Simulation summary

Within r²SCAN+U, Np₃NiRb₂O₁₂ [C2/m] is found to have a magnitude of the spin contribution to the nickel magnetic moment in the presence of SOC of 1.67 μ_B and a net spin magnetic moment including spin–orbit interaction of 2.95 μB per formula unit.

Within HSE06, OsFeSrO₆ [P312] is found to have a max. abs. magnetic moment per Fe atom (within atomic spheres) of 4.00 μ_B and a max. abs. magnetic moment per Os atom (within atomic spheres) of 0.42 μ_B.

GaIn₂As₃ [C2/m] (-2% (001) biaxial strain) was studied in SevenNet-0 (machine-learned potential) (remark: doubtful: this method may have relaxed the cell to another structure than the given one), where its volume per atom equals 23 Å³/atom.

TiCuF₆ [P1̄] was studied in r2SCAN, where its bulk elastic modulus equals 24 GPa.

CaLuAl3O7 [P21] was studied in r2SCAN, where its energy offset between the first and second valence bands equals 0.00 eV.

Al on Mg's site in Ca2MgWO6 [P21/c] (in the growth that favours it most) was studied in r²SCAN with HSE06 band edges (remark: further charges may be stable), where its energy of formation for net charge +1 with the electron chemical potential at the VBM equals -3.57 eV and its energy of formation for net charge 0 with the electron chemical potential at the VBM equals 0.44 eV.

ZnPtMo [P4mm] was studied in PET-OMAD-S (machine-learned potential), where its bulk elastic modulus equals 188 GPa.

Ga vacancy in wurtzite GaAs [P63mc] (in the growth that favours it most) was studied in r²SCAN with HSE06 band edges (remark: further charges may be stable), where its formation energy for E_F in the middle of the band gap equals 2.16 eV.

Within r²SCAN+rVV10, AuCuRb₂S₂ [C2/m] is found to have a formation energy per atom of -0.8 eV atom⁻¹.

Within r2SCAN, Bi₂YSbO₈ [Cmmm] is found to have an average net Bader charge per Y atom of 2.30 e, an average net Bader charge per Bi atom of 2.28 e, an average net Bader charge per Sb atom of 3.04 e and an average net Bader charge per O atom of -1.24 e.

Within r2SCAN, Al₃Au₂Y [P6/mmm] is found to have a volume per atom of 19 Å³/atom.

Sn₂BaS₃ [P2₁/m] was studied in HSE06 + SOC, where its intrinsic Seebeck coefficient at 900 K equals -74 uV/K.

Within PBEsol + SOC, Y₄Sb₃Te [Pmmm] is found to have a phonon cutoff energy of 22 meV.

Within r²SCAN+rVV10 with HSE06 band edges, the point defect La_Ba in TiBa₂S₄ [Pnma] (Wyckoff 4c, x = 0.02, y = 0.25, z = 0.17) (remark: further charges may be stable) is found to have a number of unpaired electrons in the +1 charge state of 0.00 and a number of unpaired electrons in the 0 charge state of 1.

Tc₂LaSi₂B [P4/mmm] was studied in r2SCAN, where its size of the Tc NMR quadrupolar coupling C_Q equals 29.0 MHz, its maximum technetium nuclear quadrupole resonance (NQR) frequency equals 4.55 MHz, its V_zz(Si) equals 2.52 ×10²¹ V/m², its η_Q(Si) equals 0.00, its V_zz(B) equals 1.48 ×10²¹ V/m² and its η_Q(B) equals 0.00.

NpCsSbO₆ [Imma] was studied in r²SCAN+U, where its mean Bader basin volume V_Bader of Cs equals 38.3 Å³, its mean Bader basin volume V_Bader of Np equals 13.9 Å³, its mean Bader basin volume V_Bader of Sb equals 8.9 Å³ and its mean Bader basin volume V_Bader of O equals 15.4 Å³.

Within r²SCAN+U shifted to the HSE06 gap, AlNiF₅ [Immm] is found to have an E_onset (direct absorption, α = 1/μm) of 6.89 eV, a calculated E_onset − E_g of 0.95 eV, an absorption coefficient at 589 nm from direct transitions of 0.00 per μm and a limiting efficiency of a 0.5-micrometre-thick solar cell based on the direct absorption spectrum of 0.0 %.

the bcc Li (111)/cubic TaIr₃ (111) interface, fit 2 was studied in r²SCAN+rVV10, where its work of interfacial separation equals 2.77 J/m², its shortest interfacial contact distance equals 2.54 Å and its contact potential difference V_CPD equals -2.52 eV.

SrZnO2 [R-3m] (at 300 K) was studied in r2SCAN, where its size of cubic forces relative to harmonic forces in per cent for classical thermal motion equals 20, its four-phonon scattering as a percentage of all scattering of heat-carrying phonons equals 14 and its percent of lattice heat conduction due to interband phonon tunneling equals 1.

Ba2V2Se2OF2 [I4/mmm] was studied in PBEsol (remark: not the ground state; doubtful: it relaxed to a cell whose proportions differ from the given one's by over 8%), where its volume per atom equals 18 Å³/atom.

Within r²SCAN+rVV10 with HSE06 band edges, the InSe (0001) (P6̄m2)/cubic ZrO₂ (111) interface is found to have a valence band offset (film relative to the substrate) of 2.11 eV and a conduction band offset (film relative to the substrate) of -1.78 eV.

Within HSE06 + SOC, holes in wurtzite InP [P63mc] is found to have a peak thermoelectric power factor per relaxation time at 300 K for a thermopower magnitude of 100 μV/K or more of 6.1 ×10¹⁰ W/(m K² s) and a peak thermoelectric power factor per relaxation time at 600 K for a thermopower magnitude of 100 μV/K or more of 23 ×10¹⁰ W/(m K² s).

Within HSE06, the point defect Yᵢ in Y₂TeSe₂ [Immm] is found to have a (2+/3+) CTL above the VBM of 1.60 eV and a (2+/3+) CTL below the CBM of 0.54 eV.

A freestanding sheet of InCl₃ (cell parameters taken from InBr₃) was studied in r2SCAN (remark: doubtful), where its hole effective mass m_h* harmonically averaged over directions equals 5.786 m₀.

Within r2SCAN, Au₂MgSr [R3̄m] is found to have a lightness (L*) of 81, an a* coordinate in CIELAB color space of 4, a colour coordinate b* of 1 and a chroma C* of 5.

Na4Ce2Cl9 [P-3c1] was studied in r²SCAN+U, where its energy above the convex hull equals 51 meV/atom and its mass density equals 2.76 g/cm^3.

Within HSE06, Ti2SnO6 [P-31m] is found to have a calculated min. direct gap of 4.03 eV, a mass density of 5.37 g/cm^3 and a decomposition energy (negative if stable) of 61 meV/atom.

Within B3LYP, H₃S₂ [P1] is found to have a calculated band gap of 5.1 eV.

A disordered solid solution of AgGaS₀.₅Te₁.₅ [I4̄2d] was studied in HSE06, where its calculated band gap including spin-orbit coupling equals 1.23 eV and its calculated bowing constant of the band gap equals 0.84 eV.

Within r²SCAN+rVV10 and r²SCAN, Ga₂ZnTe₂Se₂ [C2] (remark: signs depend on the cell's orientation) is found to have a piezoelectric coefficient d14 of 0.9 pC/N, a piezoelectric coefficient d16 of -3.4 pC/N, a piezoelectric coefficient d21 of -0.4 pC/N, a piezoelectric coefficient d22 of -0.9 pC/N, a piezoelectric coefficient d23 of 1.6 pC/N and a piezoelectric coefficient d25 of 1.1 pC/N.

The point defect Ba_Cs in CsTa₃O₁₂Se₂ [P3̄m1] (in the growth limit that most favours this defect) was studied in r²SCAN with HSE06 band edges (remark: further charges may be stable), where its energy of formation for net charge +1 with the electron chemical potential at the VBM equals -1.98 eV and its energy of formation for net charge 0 with the electron chemical potential at the VBM equals 2.15 eV.

Within r2SCAN, beta-KSiH₃ is found to have a position of the strongest infrared absorption band of 1866 cm⁻¹, an infrared intensity I_IR of the strongest IR-active phonon of 1466 km/mol, a total infrared intensity of 4085 km/mol and a maximum polar LO phonon wavenumber of 2000 cm⁻¹.